Calculated properties

SiGe9 [I-4m2]; DFT (PBEsol) (remark: doubtful: the gap is so narrow that the bands may be inverted); mean electron effective mass 0.12 m_e
RbSr4(BO3)3 [No. 40]; r2SCAN meta-GGA; shear modulus 45.2 GPa; Young's modulus 115 GPa; Poisson ratio 0.27; density 4.41 g/cm³; hydrostatic bulk modulus 83.8 GPa; universal anisotropy index 0.15
Cu2Al2SeS3 [No. 5]; r2SCAN meta-GGA; formation energy -0.9 eV/atom
YRuVO6 [No. 2]; r2SCAN meta-GGA; volume 11 Å³/atom
BaPd5P2 [No. 71]; r2SCAN meta-GGA; plasma frequency 3.49 eV; rms Fermi velocity 3.52 ×10⁵ m/s; resistivity times mean free path 16.4 ×10⁻¹⁶ Ω m²; lowest plasma frequency 2.27 eV; highest plasma frequency 4.52 eV; resistivity times mean free path along best axis 10.8 ×10⁻¹⁶ Ω m²
TlRhNpSe3 [No. 63]; HSE06 hybrid DFT; calculated band gap 0.0 eV
NaPrO2 [No. 141], Pr on the Na site (PrNa), defect formation energy minimized over growth conditions; r²SCAN with HSE06 band edges (remark: further charges may be stable); formation energy with Fermi level at valence band top (charge +2) -5.86 eV
HfTiPt10 [No. 12]; r2SCAN meta-GGA; density of states within about 0.4 eV of the Fermi level 0.743 states/eV per atom
Hg3BeTe4 [No. 160]; DFT (PBEsol); shear modulus (Hill average) 15.71 GPa; Young's modulus (Hill average) 42.17 GPa; elastic constant C11 64.05 GPa; elastic constant C12 32.45 GPa; elastic constant C13 31.50 GPa; elastic constant C33 84.03 GPa
La3AgSnSe7 [No. 173]; r²SCAN+rVV10; highest phonon frequency 270 cm-1; highest longitudinal phonon frequency at gamma 270 cm-1; mean phonon frequency 125 cm-1; Debye temperature of the mean phonon frequency 240 K; widest phonon gap 26 cm-1; zero point energy 23.3 meV/atom
Y3Mg2Sb3O14 [No. 166]; r2SCAN meta-GGA; energy above hull 0.0 meV/atom; cohesive energy 5.58 eV/atom; density 5.64 g/cm³; formation energy with spin-orbit coupling -2.704 eV/atom
hexagonal lanthanum sesquioxide [No. 164], Sr replacing La paired with Sr replacing La (SrLa–SrLa); r2SCAN meta-GGA (remark: the host may rearrange around Sr_La–Sr_La(0)); metastable transition level above valence band (0/-1) 0.66 eV
Ti7In3 [C2/m]; r2SCAN meta-GGA; shear modulus 47.4 GPa; Young's modulus 123 GPa; Poisson ratio 0.30; density 6.09 g/cm³; hydrostatic bulk modulus 103 GPa; universal anisotropy index 2.5
LaCu5Si3 [No. 63]; DFT (PBEsol); bulk modulus 128 GPa
Zr3O (22-43) surface [No. 166]; DFT (PBEsol); work function 3.1 eV
Ca13Sc6F43 [No. 146]; r2SCAN meta-GGA; energy above hull 8 meV/atom; cohesive energy 5.65 eV/atom; density 3.62 g/cm³
NdRuSi [No. 129]; r2SCAN meta-GGA; field gradient Vzz (Ru) 5.25 ×10²¹ V/m²; field gradient's asymmetry (Ru) 0.00; quadrupole coupling size (Ru) 58.4 MHz; highest NQR line (Ru) 17.5 MHz; field gradient Vzz (Si) 0.32 ×10²¹ V/m²; field gradient's asymmetry (Si) 0.00
Cs3La2DyTe6 [C2/m]; HSE06 hybrid DFT (remark: 4f levels left out); calculated least direct gap 2.53 eV; calculated band gap with spin-orbit coupling 1.84 eV; calculated least direct gap with spin-orbit coupling 2.42 eV
Ag2InAlSe4 [No. 82], Cr replacing In (CrIn); HSE06 hybrid DFT; transition level above valence band (+1/0) 0.14 eV; transition level below conduction band (+1/0) 1.47 eV; transition level above valence band (0/-1) 0.95 eV; transition level below conduction band (0/-1) 0.65 eV
film of Ca2Sn(001) on RbSmSe2(11-20); r²SCAN+rVV10 with HSE06 band edges (remark: 4f levels left out); valence offset (film less substrate) 2.63 eV; conduction offset (film less substrate) 0.494 eV
VMo [No. 65]; vdW-DF-cx; formation energy -0.1 eV/atom
Y4CuAg2Al [No. 166]; r2SCAN meta-GGA; reflectance (450 nm) 40 %; reflectance (550 nm) 44 %; reflectance (633 nm) 48 %; reflectance (650 nm) 48 %
Y2Cu17 [R-3m], (01-15) surface; r2SCAN meta-GGA; surface energy 1.6 J/m2
AgMnS2 [No. 160]; PBEsol+DMFT; largest lasting moment of a d shell in the paramagnet 2.420 μB; largest instantaneous moment of a d shell 2.822 μB